Ti₃Ge in P4₂/n, non-spin-polarized; r2SCAN; density: 5.38 g/cc; cohesive energy (E_coh): 4.96 eV/atom; D(EF): 0.998 per eV per atom
LaCoC in P2₁/c, (010) face, 12.5 Å thin film; r2SCAN; DOS near EF (about ±0.2 eV): 0.432 states/eV per atom
Y₂Pd₆B in R3̄m; r2SCAN; formation energy from the elements: -0.85 eV/atom
C₂₄H₃₅I₂NO₅ in P1; r²SCAN+rVV10; E above hull: 167 meV/atom; cohesive energy (E_coh): 4.53 eV/atom; density: 1.69 g/cc; DFT+SOC formation energy: -0.220 eV/atom
Al₄TiO₈ in C2/m, at 300 kelvin; r2SCAN; cubic anharmonic force as a percentage of the harmonic force at classical thermal displacements: 13; Γ_4ph as a percentage of Γ_total for heat-carrying phonons: 6; coherences' conductivity κC as a percentage of total lattice thermal conductivity: 4
TlSn2(PO4)3 in R-3c; r2SCAN; effective mass of electrons: 0.56 m_0
HgGa₂Se₃S in P1; r²SCAN+rVV10; cell volume per atom: 24.7 Å3/atom
PtAgTlH₆ in P312; r2SCAN; effective mass of electrons: 0.35 m_0